{"formula": "Sn2NiAuPd", "sg": "P3m1", "case": "biaxially strained by +1% in the (10-10) plane", "xc": "HSE", "theoretical band gap [eV]": 0.00}
{"formula": "SrNi2Si2N", "sg": "I4/mmm", "xc": "r²SCAN", "N(E_F) [per eV per atom]": 0.32}
{"formula": "Ta2SnMg2O8", "sg": "C2/c", "xc": "r²SCAN", "energy above hull (E_hull) [meV atom⁻¹]": 100, "cohesion energy [eV atom⁻¹]": 6.24, "calculated density [g/cc]": 6.71, "formation energy per atom including spin-orbit coupling [eV atom⁻¹]": -2.751}
{"formula": "MgO", "case": "B_Mg-Ti_Mg associate", "xc": "HSE", "remark": "B_Mg–Ti_Mg(-2) has rearranged away from the named sites; the host may rearrange around B_Mg–Ti_Mg(-2); some electrons of B_Mg–Ti_Mg(-2) may be the host's own; B_Mg–Ti_Mg can rearrange into a lower defect; some electrons of B_Mg(-2) may be the host's own", "complex binding energy (energy cost of separating the pair) for B_Mg[-2] + Ti_Mg[0] → (B_Mg-Ti_Mg)[-2] [eV]": 1.28}
{"formula": "interface between Hf0.6Ge0.4O2 and GaN", "xc": "r²SCAN with hybrid band edges", "remark": "a learned potential made the glass", "valence band offset (barrier for holes from GaN into Hf0.6Ge0.4O2) [eV]": 1.443}
{"formula": "Mn2ZnBaF8", "sg": "P2/m", "xc": "r²SCAN+U", "energy above hull (E_hull) [meV atom⁻¹]": 101, "calculated density [g/cc]": 4.44}
{"formula": "Li3BS3", "sg": "Pnma", "case": "Ce_Li, Wyckoff position 8d at (0.17, 0.51, 0.6)", "xc": "HSE", "trap level E_t − E_v (+1/+2) [eV]": 2.35, "trap depth E_c − E_t (+1/+2) [eV]": 1.78, "trap level E_t − E_v (0/+1) [eV]": 3.00, "trap depth E_c − E_t (0/+1) [eV]": 1.13, "trap level E_t − E_v (-1/0) [eV]": 3.65, "trap depth E_c − E_t (-1/0) [eV]": 0.48}
{"formula": "BiLi2NaCl6", "sg": "R3", "case": "using the NaLi2BiBr6 cell parameters", "xc": "r²SCAN", "wavenumber of the lowest-lying optical phonon at the Brillouin zone centre (negative if imaginary) [cm^-1]": 53.89}
{"formula": "C12H26Br2CaN6O8", "sg": "P-1", "xc": "r²SCAN+rVV10", "elastic stiffness constant C45 [GPa]": 5.3, "elastic stiffness constant C46 [GPa]": -3.5, "elastic stiffness constant C56 [GPa]": -1.7}
{"formula": "Mn2Rb3O8", "sg": "R-3m", "xc": "HSE", "theoretical minimum direct energy gap [eV]": 0.29}
{"formula": "AlNi3Ge", "sg": "P-1", "xc": "r²SCAN", "real part of the dielectric constant at a wavelength of 633 nm": -2.8, "absorptive part ε_2 of the complex permittivity for 633 nm light": 17}
{"formula": "PdFeNi2O6", "sg": "R3", "case": "300 K", "xc": "r²SCAN+U", "remark": "metallic, and in good metals electrons carry most of the heat; the lattice part leaves out scattering by electrons, so may be too high", "lattice thermal conductivity [W/mK]": 15, "lattice contribution to thermal conductivity in the isotopically pure limit [W/mK]": 15, "lattice thermal conductivity of a polycrystal with 100 nm grains [W/mK]": 8.6, "thermal diffusivity α (lattice only) [mm²/s]": 4.8, "C_V [MJ/(m³ K)]": 3.18, "heat-capacity-weighted anharmonic phonon linewidth as a percentage of frequency": 1.2}